Simulation summary

Task: estimate the hybrid DFT (HSE06) result for SmSnO (P4/nmm, #129).
Answer: unit cell volume (Z = 2) 128.9 Å³ and volume per atom 21.49 Å³

Task: estimate the DFT (r2SCAN) result for Ce2Co3Si5 (Ibam).
Answer: unit cell volume (Z = 4) 605.6 Å³